* iron diarsenide (010)/lanthanum disilicate (001) heterojunction: r2SCAN+rVV10 with HSE06 band edges VBO (FeAs2 relative to La2Si2O7) 3.32 eV, CBO (FeAs2 relative to La2Si2O7) -2.30 eV